Simulation summary

| Compound | Symmetry | Method | Result |
|---|---|---|---|
| WMn3B4 | Pm | r2SCAN meta-GGA | plasma frequency 2.72 eV; rms Fermi velocity 3.36 ×10⁵ m/s; resistivity times mean free path 23.7 ×10⁻¹⁶ Ω m²; lowest plasma frequency 2.59 eV; highest plasma frequency 2.89 eV; resistivity times mean free path along best axis 20.7 ×10⁻¹⁶ Ω m² |
| K8Rh3O8 | C2/m | r2SCAN meta-GGA | plasma frequency 0.45 eV; rms Fermi velocity 0.48 ×10⁵ m/s; resistivity times mean free path 123 ×10⁻¹⁶ Ω m²; lowest plasma frequency 0.07 eV; highest plasma frequency 0.76 eV; resistivity times mean free path along best axis 44.8 ×10⁻¹⁶ Ω m² |
| LaYRhIr | F-43m | r2SCAN meta-GGA | plasma frequency 3.69 eV; rms Fermi velocity 4.62 ×10⁵ m/s; resistivity times mean free path 19.3 ×10⁻¹⁶ Ω m² |
| Mg4Pd2Ga5 | P2/m | r2SCAN meta-GGA | plasma frequency 5.76 eV; rms Fermi velocity 8.22 ×10⁵ m/s; resistivity times mean free path 13.2 ×10⁻¹⁶ Ω m²; lowest plasma frequency 4.89 eV; highest plasma frequency 6.71 eV; resistivity times mean free path along best axis 10.1 ×10⁻¹⁶ Ω m² |